[r2SCAN] Ca3ZnON2 (P4/mmm), temp. 600 K: frequency below which heat is carried (50%) = 93 cm-1, frequency below which heat is carried (90%) = 297 cm-1
[r2SCAN] InIrO4 (P21/c), temp. 600 K: frequency below which heat is carried (50%) = 75 cm-1, frequency below which heat is carried (90%) = 207 cm-1
[r2SCAN] Ba3Al(BO3)3 (R-3), temp. 300 K: frequency below which heat is carried (50%) = 54 cm-1, frequency below which heat is carried (90%) = 150 cm-1
[r2SCAN] ZnTaNbO6 (P21212), temp. 300 K: frequency below which heat is carried (50%) = 59 cm-1, frequency below which heat is carried (90%) = 195 cm-1
[r2SCAN] BaNd2MnS5 (I4/mcm), temp. 300 K: frequency below which heat is carried (50%) = 40 cm-1, frequency below which heat is carried (90%) = 141 cm-1
[r²SCAN+rVV10] Ag2CuTaTe4 (P-42m), at 600 K: frequency below which heat is carried (50%) = 18 cm-1, frequency below which heat is carried (90%) = 41 cm-1
[r²SCAN+U] YMn3(BO3)4 (R3), at 300 K: frequency below which heat is carried (50%) = 78 cm-1, frequency below which heat is carried (90%) = 233 cm-1
[r2SCAN] stannite Cu2HgSnSe4 (I-42m), at 300 K: frequency below which heat is carried (50%) = 20 cm-1, frequency below which heat is carried (90%) = 83 cm-1
[r²SCAN+rVV10] MgCdTe2 (P-4m2), at 300 K: frequency below which heat is carried (50%) = 26 cm-1, frequency below which heat is carried (90%) = 62 cm-1
[r²SCAN+rVV10] chalcopyrite ZnSiSb2, temp. 300 K: frequency below which heat is carried (50%) = 35 cm-1, frequency below which heat is carried (90%) = 85 cm-1
[r2SCAN] Sr2H3I (P-3m1), temp. 300 K: frequency below which heat is carried (50%) = 57 cm-1, frequency below which heat is carried (90%) = 115 cm-1
[r2SCAN] Ca2NBr (R-3m), temp. 300 K: frequency below which heat is carried (50%) = 83 cm-1, frequency below which heat is carried (90%) = 222 cm-1
[r²SCAN+U] DyMnO3 (Pnma), at 600 K: frequency below which heat is carried (50%) = 68 cm-1, frequency below which heat is carried (90%) = 406 cm-1
[r2SCAN] La3BeInS7 (P63), temp. 600 K: frequency below which heat is carried (50%) = 34 cm-1, frequency below which heat is carried (90%) = 104 cm-1
[r²SCAN+rVV10] CaY2Te4 (Imma), at 300 K: frequency below which heat is carried (50%) = 37 cm-1, frequency below which heat is carried (90%) = 104 cm-1
[r²SCAN+U+rVV10] NiAl2Cl8 (C2/c), temp. 300 K: frequency below which heat is carried (50%) = 32 cm-1, frequency below which heat is carried (90%) = 137 cm-1
[r²SCAN+U] Bi2FePd3O8 (P-1), at 600 K: frequency below which heat is carried (50%) = 49 cm-1, frequency below which heat is carried (90%) = 222 cm-1
[r²SCAN+rVV10] orthorhombic SiS2, temp. 300 K: frequency below which heat is carried (50%) = 145 cm-1, frequency below which heat is carried (90%) = 324 cm-1
[r2SCAN] CaMn2As2 (P-3m1), temp. 300 K: frequency below which heat is carried (50%) = 68 cm-1, frequency below which heat is carried (90%) = 143 cm-1
[r2SCAN] ordered In0.5Al0.5N (Pna21), temp. 300 K: frequency below which heat is carried (50%) = 68 cm-1, frequency below which heat is carried (90%) = 116 cm-1
[r2SCAN] AgAuTeS3 (P21/m), at 300 K: frequency below which heat is carried (50%) = 26 cm-1, frequency below which heat is carried (90%) = 77 cm-1
[r2SCAN] Mo3S4 (R-3), at 300 K: frequency below which heat is carried (50%) = 48 cm-1, frequency below which heat is carried (90%) = 114 cm-1
[r²SCAN+U] NiVO3 (P-1), temp. 300 K: frequency below which heat is carried (50%) = 83 cm-1, frequency below which heat is carried (90%) = 225 cm-1
[r2SCAN] BiGaCrO6 (P42nm), temp. 300 K: frequency below which heat is carried (50%) = 68 cm-1, frequency below which heat is carried (90%) = 179 cm-1
[r2SCAN] Na3BiMg2O6 (C2/m), temp. 600 K: frequency below which heat is carried (50%) = 80 cm-1, frequency below which heat is carried (90%) = 260 cm-1
[r2SCAN] KEuSiS4 (P21), temp. 300 K: frequency below which heat is carried (50%) = 29 cm-1, frequency below which heat is carried (90%) = 59 cm-1
[r2SCAN] BaLa2ZnO5 (I4/mcm), temp. 300 K: frequency below which heat is carried (50%) = 52 cm-1, frequency below which heat is carried (90%) = 223 cm-1
[r²SCAN+rVV10] BaCa2Se3 (P-3m1), temp. 300 K: frequency below which heat is carried (50%) = 63 cm-1, frequency below which heat is carried (90%) = 121 cm-1
[r²SCAN+rVV10] LaAs2 (P21/c), temp. 300 K: frequency below which heat is carried (50%) = 48 cm-1, frequency below which heat is carried (90%) = 110 cm-1
[r2SCAN] Ti2Ni2AlSb (I-42d), temp. 600 K: frequency below which heat is carried (50%) = 70 cm-1, frequency below which heat is carried (90%) = 177 cm-1
[r²SCAN+rVV10] Sr2SnSbAs (P21/m), at 600 K: frequency below which heat is carried (50%) = 29 cm-1, frequency below which heat is carried (90%) = 79 cm-1
[r2SCAN] Mg6Sn2Ge (Immm), temp. 300 K: frequency below which heat is carried (50%) = 56 cm-1, frequency below which heat is carried (90%) = 186 cm-1